DFT results

PBEsol+DMFT at 600 K with a fixed double counting predicts that Al3Mn2Si2 [I4/mmm, #139] (double counting: fixed, bands: pbesol, kelvin: 600) has a magnetic ions' share of the states at the poorer edge of the gap by DMFT, taken as 0 if there is no gap or a wide band sets it of 0.00 % and an electronic heat capacity coefficient by DMFT of 7.7 mJ/(mol K²).
r2SCAN+DMFT at 600 K with a fixed double counting predicts that Ni3Pd5 [P4/mmm, #123] has a magnetic ions' share of the states at the poorer edge of the gap by DMFT, taken as 0 if there is no gap or a wide band sets it of 0.00 % and an electronic heat capacity coefficient by DMFT of 88.8 mJ/(mol K²).
PBEsol+DMFT at 600 K with a fixed double counting gives FeNi2Si3V3 [Amm2, #38] (double counting: fixed, bands: pbesol, kelvin: 600) a magnetic ions' share of the states at the poorer edge of the gap by DMFT, taken as 0 if there is no gap or a wide band sets it of 0.00 % and an electronic heat capacity coefficient by DMFT of 43.2 mJ/(mol K²).
r2SCAN+DMFT at 600 K with a fixed double counting gives Ca2CoGa4Ge2 [I4/mmm, #139] a magnetic ions' share of the states at the poorer edge of the gap by DMFT, taken as 0 if there is no gap or a wide band sets it of 0.00 % and an electronic heat capacity coefficient by DMFT of 6.21 mJ/(mol K²).